## Ca3OsC (Pmmm)
r²SCAN+rVV10 results
magnetic moment: 0.00 μB per atom